## Ti2MoTe6 in P-6m2
r2SCAN+rVV10 results
conventional cell volume: 252.7 Å³
number of formula units Z: 1

## AlSn₃C₃N in Pm, #6
PBEsol results
conventional cell volume (8 atoms): 117.3 Å³

## RbTiF₅ in R32, #155
r2SCAN+U results
conventional cell volume (hexagonal axes, 21 atoms): 389.1 Å³

## Co₂NiCu in Pmm2, #25
r2SCAN results
conventional cell volume: 43.58 Å³
number of atoms in the cell: 4

## cubic perovskite SrNbO₃ in Pm3̄m, #221
PBEsol results
conventional cell volume (5 atoms): 64.88 Å³

## La₄Cu₈As₅P in C2, #5
PBEsol results
conventional cell volume (36 atoms): 666.2 Å³
volume per atom: 18.51 Å³

## Li₂TcF₆ in P4₂/mnm, #136
r2SCAN+rVV10 results
conventional cell volume (Z = 2): 192.8 Å³
volume per atom: 10.71 Å³

## Pb2Mg2S3Se in P3m1
PET-OMat-S (machine-learned potential) results
conventional cell volume (8 atoms): 239.2 Å³

## CdZn₃Se₃Te in R3m, #160
Stillinger-Weber (force field) results
conventional cell volume (hexagonal axes): 609.9 Å³
number of formula units Z: 3
volume per atom: 25.41 Å³

## chalcopyrite CuAlS2 in I-42d
vdW-DF3-opt1 results
conventional cell volume: 290.9 Å³
number of atoms in the cell: 16

## SrCaZr2O6 in I-42m
rigid-ion Morse (force field) results
conventional cell volume: 273.9 Å³
number of formula units Z: 2

## hP12-WB₂
LDA results
conventional cell volume (12 atoms): 106.4 Å³

## AuNbS₃ in P2₁/m, #11
r2SCAN+D3(BJ) results
conventional cell volume: 210.6 Å³
number of formula units Z: 2

## ZnFeGe2O6 in C2/c
r2SCAN+U results
conventional cell volume (Z = 4): 452.8 Å³

## BaCu2P4 in I4/mmm
PBEsol results
conventional cell volume: 259.4 Å³
number of formula units Z: 2

## Ba₂InO₃I in P4/nmm, #129
r2SCAN+rVV10 results
conventional cell volume: 304.1 Å³
number of atoms in the cell: 14

## Ti₃RhPt₂ in P4/mmm, #123
PET-OMAD-S (machine-learned potential) results
conventional cell volume: 88.79 Å³
number of atoms in the cell: 6

## RbNiBiF₆ in P3, #143
r2SCAN results
conventional cell volume (Z = 1): 154.9 Å³
volume per atom: 17.21 Å³

## Ba₂SrS₃ in Immm, #71
MACE-MPA-0 (machine-learned potential) results
conventional cell volume: 382.7 Å³
number of atoms in the cell: 12
volume per atom: 31.89 Å³

## ZnS in P3m1, #156
r2SCAN results
conventional cell volume: 313.2 Å³
number of formula units Z: 8

## MgLa2TiO6 in P21/c
PBEsol results
conventional cell volume: 241.4 Å³
number of formula units Z: 2

## AlAsSiS in P3m1, #156
r2SCAN+D3(BJ) results
conventional cell volume: 89.67 Å³
number of formula units Z: 1

## alpha-Co in P6₃/mmc, #194
PBEsol results
conventional cell volume: 20.75 Å³
number of atoms in the cell: 2

## La₂YRhPd₂Sn₃ in Amm2, #38
r2SCAN results
conventional cell volume: 413.8 Å³
number of atoms in the cell: 18